With r²SCAN+U+rVV10, we obtain for the rubidium nickel indium bromide RbNiInBr<sub>6</sub> (space group P312) a unit cell volume (Z = 1) of 300.1 Å³ and a volume per atom of 33.34 Å³.
With r²SCAN+rVV10, we obtain for the lead bismuth telluride Pb<sub>2</sub>BiTe<sub>4</sub> (space group R-3m) a volume of the conventional unit cell (hexagonal axes) of 1483 Å³ and a number of formula units Z of 6.
Calculations on the magnesium zirconium titanium oxide Mg<sub>4</sub>ZrTiO<sub>8</sub> (space group C2/m) with rigid-ion Morse (force field) yield a cell volume of 322.7 Å³, a number of formula units Z of 2 and a volume per atom of 11.53 Å³.
With DFT-PBE, we obtain for In<sub>2</sub>NP (space group P3m1) a volume of the conventional unit cell of 83.95 Å³ and a number of atoms in the cell of 4.
With mBEEF, we obtain for the W-Cr compound W<sub>3</sub>Cr<sub>2</sub> (space group P4/mmm) a unit-cell volume (Z = 2) of 137.6 Å³.
With r²SCAN+D3(BJ), we obtain for HgSbP (space group Cm) a conventional cell volume (6 atoms) of 168.8 Å³.
With DFT-PBEsol, we obtain for ordered Mg<sub>0.5</sub>Zn<sub>0.5</sub>Se (space group Pmn2<sub>1</sub>) a unit cell volume (8 atoms) of 193.6 Å³ and a volume per atom of 24.19 Å³.
Calculations on zincblende niobium mononitride (space group F-43m) with revTPSS yield a volume of the unit cell of 109.1 Å³ and a number of atoms in the cell of 8.
Calculations on Ge<sub>5</sub>C<sub>3</sub> (space group P-43m) with DFT-PBEsol yield a unit cell volume (Z = 1) of 115.5 Å³.
With PET-OMat-S (machine-learned potential), we obtain for sodium aluminum hydride (space group Cmcm) a unit cell volume of 321.8 Å³ and a number of formula units Z of 4.
With HSE12, we obtain for Ag2AuTlTiO4 (space group P-42m) a unit-cell volume (Z = 1) of 184.4 Å³.
Calculations on the Sc-V-Ru compound Sc<sub>4</sub>VRu<sub>5</sub> (space group P4/mmm) with DFT-r2SCAN yield a unit cell volume of 156.5 Å³ and a number of formula units Z of 1.
With DFT-PBE, we obtain for SiGe (space group Fm-3m) a cell volume of 143.5 Å³ and a number of formula units Z of 4.
Calculations on BaCaCu2As2 (space group P-3m1) with DFT-r2SCAN yield a unit cell volume of 134.1 Å³ and a number of formula units Z of 1.
With DFT-r2SCAN, we obtain for rhombohedral K<sub>2</sub>Sn<sub>2</sub>O<sub>3</sub> (space group R-3m) a unit cell volume (hexagonal axes) of 446.7 Å³ and a number of atoms in the cell of 21.
With r²SCAN+rVV10, we obtain for AcCuTeS (space group P21/c) a unit cell volume of 400.0 Å³, a number of atoms in the cell of 16 and a volume per atom of 25.00 Å³.